Calculated properties

cubic Ge1 Mg2 S4 [Fd-3m, cubic] / r2SCAN meta-GGA / cell volume (Z = 8) 1094 Å³
monoclinic Cu4 Ge1 Hg2 S8 Si1 [Pm, monoclinic] / DFT (PBEsol) / cell volume (16 atoms) 305.6 Å³